{"formula": "AgCO2N3", "sg": "Pbcm", "xc": "r2SCAN meta-GGA", "ΔHf [eV/atom]": 0.18}
{"formula": "KNaCu2Se2", "sg": "P-3m1", "case": "-3% biaxial strain in the (0001) plane", "xc": "PBEsol+D3(BJ)", "strain-induced change in total energy [meV atom⁻¹]": 22.76, "avg. in-plane stress (+ = tension) [GPa]": -6.222}